First-principles data

[r2SCAN+rVV10] melt-quenched amorphous Sb13Te49S38: gravimetric density = 4.759 g/cm³, E = 19.594 GPa, average CN = 2.287, mean bond length ⟨d⟩ = 2.598 Å
[r2SCAN+rVV10] P-gold(I) bromide: ∂E_g/∂p = -35.3 meV/GPa, theoretical hydrostatic deformation potential of the gap (dE_g/dlnV) = 0.72 eV, theoretical hydrostatic deformation potential of the lowest direct gap (dE/d ln V) = 0.72 eV, bulk modulus = 20.5 GPa
[r2SCAN+U, scaled to measurement] rhombohedral MgHf(BO3)2 in R-3: r²SCAN+U emission energy E_em of Mn²⁺ = 1.96 eV
[r2SCAN + spin-orbit coupling] rhombohedral Tl2MnGeBr6 in R-3: magnetic anisotropy energy density = 0.010 MJ/m³, magnetic anisotropy energy (MAE) = 0.019 meV per magnetic atom
[r2SCAN+rVV10 with HSE06 band edges] orthorhombic strontium tin sulfide Sr2SnS4 in Ama2, point defect La_Sr, 4a position (0, 0, 0), optimal growth conditions for forming this defect (remark: further charges may be stable): E_form (E_F at midgap) = 0.22 eV
[DD-RSH-CAM with spin-orbit coupling] monoclinic ZnBeSi2N4 in Pc: theoretical bandgap difference (lowest direct − fundamental, DD-RSH-CAM) = 0.13 eV
[r2SCAN meta-GGA] Cu3Ga7 in Im-3m: avg. Bader vol. (Cu) = 14.1 Å^3, avg. Bader vol. (Ga) = 16.6 Å^3
[r2SCAN + spin-orbit coupling] orthorhombic potassium copper niobium sulfide KCu2NbS4 in Ama2, negative charge carriers (e⁻): maximum power factor divided by relaxation time at room temperature = 17 ×10¹⁰ W/(m K² s), maximum power factor divided by relaxation time at 600 K = 21 ×10¹⁰ W/(m K² s), maximum power factor divided by relaxation time at 900 K = 21 ×10¹⁰ W/(m K² s)
[r2SCAN+rVV10 with HSE06 band edges] tetragonal ordered Mg0.5Hg0.25Zn0.25Se in I-42m, point defect Fe_Mg: (+/0) defect level above the top of the valence band = 1.06 eV, (+/0) defect level below the bottom of the conduction band = 1.07 eV
[r2SCAN + spin-orbit coupling] monoclinic Ag2CdSnTe3S in Cm, holes (remark: The undoped crystal's own electrons and holes change the coefficient by 10 μV/K or more up to 10¹⁸ per cm³ at 300 K, up to 10¹⁹ at 600 K and up to 10²⁰ at 900 K, and the second set's often at heavier doping and lower temperature too. Those values, of which some even have their sign reversed, hang on the gap, and on giving electrons and holes the same relaxation time. r2SCAN usually makes a gap too narrow. HSE06 gives these bands a gap of 0.57 eV): thermoelectric power (TEP) at 600 K with doping of 1e+18 per cubic centimetre = -41 μV/K, thermoelectric power (TEP) at 600 K with doping of 1e+19 per cubic centimetre = 290 μV/K, thermoelectric power (TEP) at 600 K with doping of 1e+20 per cubic centimetre = 208 μV/K, thermoelectric power (TEP) at 600 K with doping of 1e+21 per cubic centimetre = 96 μV/K
[r2SCAN meta-GGA] monoclinic lanthanum copper oxide La3CuO6 in P2/m, T = 300 K: 3rd-order/2nd-order force ratio in percent for thermal displacements with classical statistics = 15, percentage of the inverse lifetime of heat-carrying phonons due to four-phonon collisions = 6, tunnelling contribution as a percentage of thermal conductivity = 5
[r2SCAN with HSE06 band edges] diopside (CaMgSi2O6) in C2/c, P on Si's site, in the growth that favours it most (remark: further charges may be stable): charge-state +1 formation energy (E_F at the VB maximum) = -3.08 eV, charge-state -1 formation energy (E_F at the VB maximum) = 6.94 eV